First-principles data

crystal	space group	method	n-type DOS effective mass md* at the HSE06 level [mₑ]
Mg3Ga2Se6	R3	HSE06 with spin-orbit coupling where it matters, at 300 K	0.26